- NbRuFeIn in F-43m: hybrid DFT (HSE06) cell volume V 240.2 Å³, number of formula units Z 4
- LuSc3(BO3)4 in R32: DFT (PBE) cell volume V (hexagonal axes) 644.4 Å³, number of atoms in the cell 60
- Sr2ZrTiO6 in Pm: DFT (PBEsol) cell volume V 172.1 Å³, number of atoms in the cell 10, volume per atom 17.21 Å³
- Ta2NbGe6 in C222: PET-MAD-S 1.6 (machine-learned potential) cell volume V (18 atoms) 288.0 Å³
- W2TiCr3 in Amm2: DFT (r2SCAN) cell volume V (12 atoms) 163.0 Å³
- YSc4 in I4/mmm: DFT (PBEsol) cell volume V (Z = 2) 249.8 Å³
- Mg2SnO4 in Pbam: DFT (r2SCAN) cell volume V 155.3 Å³, number of atoms in the cell 14
- KNa2CuO2 in I4mm: DFT (r2SCAN) cell volume V 201.1 Å³, number of formula units Z 2, volume per atom 16.76 Å³